DFT results

1. Ag2Hg2GaAsSe6 [Cm]: BEEF-vdW cell volume 683.5 Å³, number of formula units Z 2